Q: What does DFT (r2SCAN) give for Y12Fe6Sn in Im-3?
A: The Sn 5p electron count per atom (filled states) is 3.3 and the EF-referenced center of mass of the occupied Sn 5p partial DOS is -2.19 eV.

Task: estimate the r²SCAN+rVV10 result for YO(NO3) in Pcca, no. 54 (T/K = 300).
Answer: median group velocity vg of the heat carriers 3.1 km/s

Task: estimate the hybrid DFT (HSE06) result for nickel uranium oxide (NiUO4) in Imma, no. 74.
Answer: theoretical direct gap Eg^dir 3.27 eV and theoretical Eg^SOC 3.00 eV

Q: What does r²SCAN+rVV10 give for orthorhombic CuTe(001) deposited on rhombohedral Al2O3(0001)?
A: The minimum interfacial distance is 2.92 Å and the interface dipole potential is -0.910 eV.